First-principles data

Within PBE, BaAsCl in No. 62 is found to have a cell volume of 358.2 Å³ and a number of formula units Z of 4. TaMoC2 in No. 187 was studied in r2SCAN, where its cell volume equals 43.55 Å³ and its number of atoms in the cell equals 4.